Computed values

## ScGa7N8 (#8), Mg replacing Ga (Mg_Ga), site 4b at 0.25 0.25 0.5
HSE06 results
remark: further charges may be stable
(-1/0) defect level above the top of the valence band: 0.43 eV
(-1/0) defect level below the bottom of the conduction band: 2.95 eV